Computed values

Q: What does DFT (PBE) give for Sn2Pb3S4Se (Cm)?
A: The cell volume (Z = 2) is 537.7 Å³ and the volume per atom is 26.89 Å³.

Task: estimate the mBEEF result for barium magnesium indium germanide (Ba3Mg3In2Ge) (P-62m).
Answer: cell volume (9 atoms) 298.0 Å³

Task: estimate the r2SCAN+rVV10 result for MgSb2Se2S2 (R-3m).
Answer: cell volume (hexagonal axes) 502.3 Å³ and number of formula units Z 3

Q: What does DFT-LDA give for strontium tin selenide (Sr3SnSe4) (Pm-3m)?
A: The cell volume (8 atoms) is 226.0 Å³.

Q: What does PET-OMat-S (machine-learned potential) give for SnSr2SbP2 (P4mm)?
A: The cell volume is 175.6 Å³, the number of atoms in the cell is 6 and the volume per atom is 29.27 Å³.

Q: What does r2SCAN meta-GGA give for the Mg-Au compound MgAu5 (P-62m)?
A: The cell volume is 104.6 Å³ and the number of formula units Z is 1.

Task: estimate the DFT (PBEsol) result for Zr4CS (P2/m).
Answer: cell volume 109.6 Å³, number of formula units Z 1 and volume per atom 18.26 Å³

Q: What does r2SCAN meta-GGA give for the Mn-Fe-Ga compound MnFeGa (P4/mmm)?
A: The cell volume is 79.74 Å³ and the number of formula units Z is 2.

Q: What does vdW-DF3-opt2 give for 6R-PbI2 (R-3m)?
A: The cell volume (hexagonal axes, 9 atoms) is 379.4 Å³ and the volume per atom is 42.16 Å³.

Task: estimate the r2SCANh result for calcium yttrium niobium oxide (Ca2YNbO6) (P21/c).
Answer: cell volume (20 atoms) 259.8 Å³ and volume per atom 12.99 Å³

Q: What does PET-OMat-S (machine-learned potential) give for the Fe-Co compound Fe5Co2 (Fmmm)?
A: The cell volume is 320.2 Å³ and the number of formula units Z is 4.

Task: estimate the DFT (PBEsol) result for aluminum scandium nitride (AlSc4N5) (I4/m).
Answer: cell volume 212.9 Å³ and number of atoms in the cell 20

Task: estimate the MACE-MPA-0 (machine-learned potential) result for elemental silver (Ag) (Im-3m).
Answer: cell volume 36.52 Å³ and number of atoms in the cell 2

Task: estimate the r2SCAN+rVV10 result for orthorhombic CuGeO3 (Pmma).
Answer: cell volume 116.9 Å³, number of formula units Z 2 and volume per atom 11.69 Å³

Q: What does r2SCAN meta-GGA give for the Ni-Ru-Ir compound NiRuIr2 (Pmmm)?
A: The cell volume (4 atoms) is 52.72 Å³.

Task: estimate the r2SCAN meta-GGA result for cesium rubidium hafnium oxide (CsRbHfO3) (C2/c).
Answer: cell volume (24 atoms) 509.5 Å³

Q: What does PET-OMAD-S+D3(BJ) (machine-learned potential) give for Zr2HfSSe5 (Cm)?
A: The cell volume (Z = 2) is 399.9 Å³.

Task: estimate the DFT (PBEsol) result for cotunnite-type zirconium dioxide.
Answer: cell volume 119.3 Å³ and number of atoms in the cell 12

Q: What does r2SCAN+rVV10 give for the Mg-Ni-Al compound Mg3Ni2Al9 (Immm)?
A: The cell volume is 460.3 Å³ and the number of formula units Z is 2.

Q: What does HSE06 hybrid DFT give for Ta2InC (R3m)?
A: The cell volume (hexagonal axes, 12 atoms) is 184.7 Å³.

Q: What does r2SCAN meta-GGA give for europium iron phosphide (EuFe2P2) (I4/mmm) (remark: doubtful: it relaxed to a cell whose proportions differ from the given one's by over 8%)?
A: The cell volume is 163.8 Å³ and the number of formula units Z is 2.

Task: estimate the HISS+SOC result for Al4P3Sb (Pmm2).
Answer: cell volume 177.7 Å³ and number of formula units Z 1

Q: What does rVV10 give for alpha-ruthenocene (C10H10Ru)?
A: The cell volume (Z = 4) is 769.0 Å³ and the volume per atom is 9.155 Å³.

Q: What does DFT (PBE) give for the Ti-Ni-Al compound TiNi2Al (Fm-3m)?
A: The cell volume (16 atoms) is 205.1 Å³.

Task: estimate the DFT (PBEsol) result for the Sr-Au-Sn compound Sr3Au2Sn4 (C2/m).
Answer: cell volume (18 atoms) 500.4 Å³ and volume per atom 27.80 Å³

Task: estimate the r2SCAN meta-GGA result for Al4W32BaGe4B32 (Cmmm).
Answer: cell volume (146 atoms) 1678 Å³

Q: What does DFT (PBEsol) give for cobalt mercury oxide (CoHg3O4) (Cm)?
A: The cell volume (Z = 2) is 248.8 Å³.

Q: What does r2SCAN meta-GGA give for zinc technetium sulfide (ZnTc2S4) (I-4m2)?
A: The cell volume is 493.6 Å³ and the number of formula units Z is 4.

Task: estimate the r2SCAN meta-GGA result for the Mg-Zr-Ir-Cu compound MgZrIrCu (F-43m).
Answer: cell volume 260.5 Å³ and number of formula units Z 4

Task: estimate the DFT (PBE) result for scandium indium nitride (ScIn3N4) (Pm-3m).
Answer: cell volume 101.7 Å³, number of formula units Z 1 and volume per atom 12.71 Å³

Q: What does r2SCAN meta-GGA give for Mn3CdSr8Ge8O4S24 (I-4)?
A: The cell volume is 2282 Å³ and the number of formula units Z is 2.

Q: What does r2SCAN meta-GGA give for ScSiGeNbO8 (I-4m2)?
A: The cell volume is 259.4 Å³ and the number of atoms in the cell is 24.